Computed values

1. calcium titanium sulfide (CaTi$_4$S$_8$) (R$\bar{3}$m, #166): PET-OMat-S (machine-learned potential) volume of the unit cell (hexagonal axes) 830.7 Å³, number of formula units Z 3, volume per atom 21.30 Å³